* zinc-blende BP, beryllium substitutional on boron: r2SCAN+rVV10, against HSE06's band edges dopant acceptor ionization energy EA − EV 0.22 eV, ionization energy of the deepest defect level, measured from the nearer band edge 0.22 eV